{"formula": "AlCo2Ti", "sg": "P4/mmm", "xc": "DFT-PBE", "remark": "another spin order may be lower", "net moment per formula unit [μB]": 1.04}
{"formula": "Li3O8Os3Pd", "sg": "R-3m", "xc": "DFT-PBEsol", "remark": "another spin order may be lower", "net moment per formula unit [μB]": 3.20}